Computed values

## orthorhombic AlNaCs₂P₂ in Ibam, #72
r²SCAN+rVV10 results
mh* along c: 1.2 mₑ
effective hole mass parallel to a: 2.0 mₑ
hole mass along the b-axis: 22 mₑ

## Tl2CaThSe4 in P2/m
r²SCAN+rVV10 results
effective mass of holes along c*: 0.23 mₑ
hole mass along the b-axis: 0.57 mₑ
effective hole mass parallel to a: 0.71 mₑ

## monoclinic V₂O₃ in P2₁/c, #14
r²SCAN+U results
effective hole mass parallel to a: 3.1 mₑ
effective mass of holes along c*: 9.2 mₑ

## glaserite-type V₂YK₃O₈
r²SCAN results
mh* (ab plane): 3.2 mₑ
mh* along c: 3.6 mₑ

## orthorhombic Ba₃SeS₂ in Immm, #71
r²SCAN+rVV10 results
hole mass along the b-axis: 0.65 mₑ
mh* along c: 1.1 mₑ
effective hole mass parallel to a: 1.1 mₑ

## orthorhombic K₄FrBr₅ in Immm, #71
r²SCAN+rVV10 results
hole mass along the b-axis: 0.34 mₑ
effective hole mass parallel to a: 32 mₑ

## orthorhombic AgYCaTe₂S in Cmcm, #63
r²SCAN+rVV10 results
effective hole mass parallel to a: 0.49 mₑ
hole mass along the b-axis: 0.56 mₑ
mh* along c: 0.91 mₑ

## Cs2Hg3Ge2S8 in P-1
r²SCAN+rVV10 results
hole band mass in a direction inclined at 4° to [100]: 0.78 mₑ
mh* at 21° from [011̄]: 4.5 mₑ
mh* at 19° from [011]: 5.2 mₑ

## cotunnite-type SrH2 in Pnma
r²SCAN results
hole mass along the b-axis: 1.4 mₑ
mh* along c: 4.1 mₑ
effective hole mass parallel to a: 6.2 mₑ

## orthorhombic AlGaS₃ in Pnma, #62
r²SCAN results
effective hole mass parallel to a: 1.6 mₑ
mh* along c: 1.8 mₑ
hole mass along the b-axis: 3.6 mₑ

## trigonal NpAg₂Rb₃Br₉ in P3̄m1, #164
r²SCAN+rVV10 results
mh* (ab plane): 1.8 mₑ
mh* along c: 3.9 mₑ

## trigonal TcNpCaO₆ in P3̄1c, #163
r²SCAN results
mh* (ab plane): 2.2 mₑ
mh* along c: 3.5 mₑ

## orthorhombic CeTeCl in Pnma, #62
r²SCAN+rVV10 results
hole mass along the b-axis: 18 mₑ
effective hole mass parallel to a: 25 mₑ

## trigonal CeLaO₂S in P3m1, #156
r²SCAN results
mh* (ab plane): 34 mₑ

## tetragonal ZrSrO₃ in P4/mbm, #127
r²SCAN results
mh* (ab plane): 2.8 mₑ
mh* along c: 0.97 mₑ

## monoclinic C₁₄H₁₂BrNO₄ in C2, #5
r²SCAN+rVV10 results
mh* along c: 14 mₑ

## triclinic C₁₃H₁₆I₂N₄O in P1̄, #2
r²SCAN+rVV10 results
mh* along c: 2.3 mₑ
mh* at 17° from [110]: 20 mₑ

## triclinic C₂₂H₃₀MgN₄O₁₂ in P1̄, #2
r²SCAN+rVV10 results
valence-band hole effective mass at an angle of 3° to c: 3.2 mₑ
mh* at 25° from [110]: 42 mₑ

## monoclinic NaAlAsO₄F in C2/c, #15
r²SCAN results
hole effective mass at 9° from the a* axis: 2.2 mₑ
hole mass along the b-axis: 2.8 mₑ
valence-band hole effective mass at an angle of 9° to c: 6.9 mₑ

## monoclinic Sr₂ZnO₆H₆ in P2₁/c, #14
r²SCAN results
mh* along c: 3.5 mₑ
hole mass along the b-axis: 4.9 mₑ
mh* normal to the bc plane: 14 mₑ

## monoclinic RhLiNa₂O₄ in P2/m, #10
r²SCAN results
hole mass along the b-axis: 1.1 mₑ
mh* at 2° from [101]: 4.2 mₑ
mh* at 6° from [101̄]: 10 mₑ

## triclinic Cr₂BaAsO₁₀ in P1̄, #2
r²SCAN results
mh* at 15° from [011]: 17 mₑ
mh* at 6° from [011̄]: 41 mₑ

## rhombohedral ScY₂LaS₆ in R3, #146
r²SCAN+rVV10 results
mh* (ab plane): 2.5 mₑ
mh* along c: 1.3 mₑ

## triclinic C₁₀H₁₈CaO₅ in P1̄, #2
r²SCAN+rVV10 results
hole effective mass at 33° from the a* axis: 27 mₑ
mh* at 14° from [101]: 43 mₑ